DFT results

Compound & Symmetry & System & Method & Remark & Result \\
\hline
Ba2Ca2SnTe5 & C2 & interstitial H & the study of a defect in DD-RSH-CAM (with r2SCAN's lattice and size correction) & - & donor level below the CBM (DD-RSH-CAM) 1.36 eV; defect acceptor level above the VBM (DD-RSH-CAM) 1.02 eV; distance of the deepest charge transition level from the closer band edge, calculated with DD-RSH-CAM 1.02 eV; H⁺ interstitial formation energy for E_F at the top of the valence band (DD-RSH-CAM, chemical potential set by H2 gas) 0.71 eV \\
HgAg2GeTeS3 & Cm, monoclinic & Hg_Ag & a hydrogen-like model (on r2SCAN+rVV10's band mass) & a hydrogen-like estimate & donor level below the CBM (DD-RSH-CAM) 0.01 eV; distance of the deepest charge transition level from the closer band edge, calculated with DD-RSH-CAM 0.01 eV \\